Simulation summary

Calculations on intermetallic TiRhIrZn in F-43m, No. 216 with r2SCAN yield an elastic constant (C11) of 343 GPa, an elastic constant (C12) of 175 GPa and an elastic constant (C44) of 126 GPa.
Calculations on SrMo2O5(SeO3)2 in P-1, No. 2 with r2SCAN+rVV10 yield an elastic constant (C11) of 58.5 GPa, an elastic constant (C12) of 16.1 GPa, an elastic constant (C13) of 26.3 GPa, an elastic constant (C22) of 147 GPa, an elastic constant (C23) of 45.7 GPa and an elastic constant (C33) of 79.4 GPa.
With r2SCAN, we obtain for intermetallic FeNiPt4 in Cmmm, No. 65 an elastic constant (C11) of 344 GPa, an elastic constant (C12) of 194 GPa, an elastic constant (C13) of 205 GPa, an elastic constant (C22) of 322 GPa, an elastic constant (C23) of 191 GPa and an elastic constant (C33) of 341 GPa.
Calculations on intermetallic Sr2Ir2In in C2/c, No. 15 with r2SCAN yield an elastic constant (C46) of 1.6 GPa.
Calculations on Y2Hf2O5S2 in I4/mmm, No. 139 with r2SCAN yield an elastic constant (C11) of 251 GPa, an elastic constant (C12) of 66.2 GPa, an elastic constant (C13) of 106 GPa, an elastic constant (C33) of 219 GPa, an elastic constant (C44) of 39.0 GPa and an elastic constant (C66) of 86.5 GPa.
Calculations on Nb6ZnIn in Cmmm with r2SCAN yield an elastic constant (C11) of 210 GPa, an elastic constant (C12) of 140 GPa, an elastic constant (C13) of 146 GPa, an elastic constant (C22) of 221 GPa, an elastic constant (C23) of 130 GPa and an elastic constant (C33) of 215 GPa.
With r2SCAN, we obtain for intermetallic BaNiIr2 in R3m, No. 160 an elastic constant (C11) of 268 GPa, an elastic constant (C12) of 124 GPa, an elastic constant (C13) of 20.2 GPa, an elastic constant (C33) of 143 GPa, an elastic constant (C44) of 10.5 GPa and an elastic constant (C14) of 6.7 GPa.
Calculations on Ba8Rh2O in C2/m with r2SCAN+rVV10 yield an elastic constant (C44) of 3.6 GPa, an elastic constant (C55) of 2.4 GPa, an elastic constant (C66) of 11.9 GPa, an elastic constant (C15) of 2.0 GPa, an elastic constant (C25) of -2.3 GPa and an elastic constant (C35) of 0.0 GPa.
With r2SCAN, we obtain for the palladium zinc boride Pd3ZnB in Cc, No. 9 an elastic constant (C46) of -26.9 GPa.
With r2SCAN, we obtain for intermetallic CoNi6Rh in P4/mmm, No. 123 an elastic constant (C11) of 303 GPa, an elastic constant (C12) of 167 GPa, an elastic constant (C13) of 182 GPa, an elastic constant (C33) of 306 GPa, an elastic constant (C44) of 147 GPa and an elastic constant (C66) of 130 GPa.
With r2SCAN, we obtain for TbCuB5O10 in Ibam, No. 72 an elastic constant (C44) of 146 GPa, an elastic constant (C55) of 34.5 GPa and an elastic constant (C66) of 21.9 GPa.
With r2SCAN, we obtain for Y4SbPS2 in P2/m an elastic constant (C11) of 150 GPa, an elastic constant (C12) of 42.4 GPa, an elastic constant (C13) of 55.7 GPa, an elastic constant (C22) of 153 GPa, an elastic constant (C23) of 57.5 GPa and an elastic constant (C33) of 138 GPa.
Calculations on intermetallic Zr6CuZn5 in Immm, No. 71 with r2SCAN yield an elastic constant (C44) of 64.3 GPa, an elastic constant (C55) of 23.0 GPa and an elastic constant (C66) of 63.9 GPa.
Calculations on CrGeON in Pmc21, No. 26 with r2SCAN and HSE06 yield an elastic constant (C44) of 92.7 GPa, an elastic constant (C55) of 17.4 GPa and an elastic constant (C66) of 41.0 GPa.
Calculations on BaCoTeO6 in C2, No. 5 with r2SCAN+U and HSE06 yield an elastic constant (C11) of 217 GPa, an elastic constant (C12) of 92.3 GPa, an elastic constant (C13) of 57.6 GPa, an elastic constant (C22) of 211 GPa, an elastic constant (C23) of 56.4 GPa and an elastic constant (C33) of 133 GPa.
Calculations on the sodium zirconium molybdenum oxide Na2ZrMo3O12 in C2/c, No. 15 with r2SCAN yield an elastic constant (C11) of 105 GPa, an elastic constant (C12) of 40.9 GPa, an elastic constant (C13) of 19.5 GPa, an elastic constant (C22) of 72.9 GPa, an elastic constant (C23) of 43.2 GPa and an elastic constant (C33) of 121 GPa.